First-principles data

G₀W₀@HSE06 run on Al4Ga2O9 [C2/m, monoclinic], start: HSE06 finished: lowest direct HSE06+G0W0 bandgap = 7.30 eV, G0W0 offset of the lowest direct gap above the band gap (HSE06 starting point) = 0.06 eV